Simulation summary

tetragonal Zr2ZnAl (P4/mmm) by SOGGA => cell volume V (4 atoms) 72.58 Å³
tetragonal PdCuZnAl (P4mm) by r2SCAN meta-GGA => conventional cell volume 53.56 Å³, number of formula units Z 1
cubic Ni3Al (trinickel aluminide) (Fm-3m) by DFT (PBE) => conventional cell volume (16 atoms) 182.5 Å³, volume per atom 11.41 Å³
tetragonal Cr2IrAu5 (I4/mmm) by OFR2 => cell volume V (Z = 2) 255.5 Å³